DFT results

[DFT-PBEsol] Fe4Co3(0 0 1) surface [I4/mmm], 9.8 Å thick film: magnetic moment = 2.4 μB per atom
[DFT-r2SCAN] K4AgMg3F12 [Im-3m]: site moments (Ag) = 0.61 μB
[r2SCAN+rVV10 shifted to the HSE06 gap] Na3Tl3SnCl8 [R-3m]: refractive index at 589 nm (across c) = 1.95, refractive index at 589 nm (along c) = 1.99
[G0W0+BSE] Hf2ZrTiO8 [C2/m], +1.5% biaxial strain parallel to (001): binding energy of the lowest direct exciton = 0.598 eV, refractive index at 589 nm with excitons = 2.181
[HSE06 + SOC] barium zirconate [I4/mcm], hole carriers: Seebeck coefficient at 900 K (doping 1e+18 per cm³) = 850 μV/K, Seebeck coefficient at 900 K (doping 1e+19 per cm³) = 651 μV/K, Seebeck coefficient at 900 K (doping 1e+20 per cm³) = 453 μV/K, Seebeck coefficient at 900 K (doping 1e+21 per cm³) = 255 μV/K
[DFT-r2SCAN] Ni2CoAl [I4/mmm]: mean Bader basin volume (Ni) = 13.4 Å³, mean Bader basin volume (Co) = 12.7 Å³, mean Bader basin volume (Al) = 5.2 Å³
[DFT-r2SCAN] Ho6BiO12(21-31) surface [R-3]: work function = 5.9 eV
[DFT-HSE06] Cs2RbIrCl6 [Fm-3m]: calculated least direct gap = 3.65 eV, calculated band gap with spin-orbit coupling = 3.44 eV, calculated least direct gap with spin-orbit coupling = 3.44 eV
[DFT-r2SCAN] Ti4GeN2 [Cmcm], neutral Ti vacancy (V(Ti)), Wyckoff position 4c at (0, 0.42, 0.25), Ti-rich limit: unrelaxed formation energy = 3.31 eV, change of net moment = 0.0 μB
[DFT-r2SCAN] CaMgPd [P-62m]: nearest neighbours (Mg–Pd) = 2.79 Å, nearest neighbours (Ca–Pd) = 3.05 Å
[r2SCAN+rVV10] KGeSe3 [P-1]: formation energy = -0.7 eV per atom
[DFT-r2SCAN] Zr3Ru2Ir [P4/mmm]: permittivity at 633 nm (ε1) = 1.2, permittivity at 633 nm (ε2) = 18